## orthorhombic PZT 50/50 (Pb2ZrTiO6) (space group Amm2, orthorhombic)
r2SCAN meta-GGA results
unit cell volume: 275.0 Å³
number of atoms in the cell: 20

## orthorhombic TiWO5 (space group Pmn2_1, orthorhombic)
DFT (PBEsol) results
unit cell volume: 183.4 Å³
number of atoms in the cell: 14